Simulation summary

crystal, space group, theory, result
RhGaGe2, Cmcm, r²SCAN, energy above hull (E_hull) 143 meV/atom; cohesive energy of the solid 4.24 eV atom⁻¹; electronic DOS g(EF) 0.20 per eV per atom; bare linear specific-heat coefficient γb 1.92 mJ/(mol K²); theoretical density 8.01 g cm⁻³
TiIrS4, P2/m, r2SCAN+rVV10, energy above hull (E_hull) 117 meV/atom; cohesive energy of the solid 5.04 eV atom⁻¹; electronic DOS g(EF) 0.58 per eV per atom; bare linear specific-heat coefficient γb 8.28 mJ/(mol K²); theoretical density 5.60 g cm⁻³; SOC-corrected formation energy -0.911 eV atom⁻¹
YZr2N3, I4/mmm, r²SCAN, energy above hull (E_hull) 46 meV/atom; cohesive energy of the solid 6.90 eV atom⁻¹; electronic DOS g(EF) 0.25 per eV per atom; bare linear specific-heat coefficient γb 3.54 mJ/(mol K²); theoretical density 6.77 g cm⁻³
Ca2AgGa4Al3, P-4m2, r²SCAN, energy above hull (E_hull) 39 meV/atom; cohesive energy of the solid 3.28 eV atom⁻¹; electronic DOS g(EF) 0.22 per eV per atom; bare linear specific-heat coefficient γb 5.2 mJ/(mol K²); theoretical density 4.53 g cm⁻³